Computed values

[r²SCAN] Cl4 Na10 O3 [#139]: distance to the convex hull = 11 meV per atom, cohesive energy per atom = 3.13 eV atom⁻¹, crystallographic density Dx = 2.21 g/cm³
[r2SCAN+rVV10] amorphous Si₃₁Te₅Se₆₄ (remark: a learned potential made the glass): harmonic vibrational heat capacity per unit mass at 500 K = 0.364 kJ/(kg K), harmonic vibrational heat capacity per unit mass at 600 K = 0.368 kJ/(kg K)
[GGA-PBEsol] Al1 Ba1 Ge2 In1 [#156]: elastic stiffness coefficient c33 = 88.02 GPa, elastic stiffness coefficient c44 = 18.05 GPa, direction-averaged ωp = 1.793 eV, bare c-axis plasma frequency ωp,c = 1.369 eV, ρ × λ (directional average) = 81.80 10⁻¹⁶ Ω m², in-plane ρ0 × λ (⊥ c) = 72.02 10⁻¹⁶ Ω m²
[r²SCAN] CaNiSn3 [Cmmm]: Fermi-level density of states = 0.32 per eV per atom
[r2SCAN+rVV10 shifted to the HSE06 gap] Cs5 Cu1 O2 Se1 [#123]: ordinary refractive index at 589 nm = 1.91, refractive index along the c axis at 589 nm = 1.95
[r2SCAN+rVV10] Fm-3m Ni(111) on P63/mmc Li3P(0001): smallest cross-interface atomic separation = 2.26 Å, dipole-induced potential shift at the interface = 3.07 eV
[r2SCAN-L] Ca1 Ga1 N1 [#123]: density of states N(E) averaged over approximately EF ± 0.2 eV = 0.305 states/eV per atom, average electron speed at the Fermi level = 6.809 10⁵ m/s
[r2SCAN+rVV10] Al7 As2 Cs1 Sb4 Te2 [#119]: crystallographic density Dx = 4.32 g/cm³, formation energy ΔEcp relative to the most competing phases = 37 meV per atom, cohesive energy per atom = 3.56 eV atom⁻¹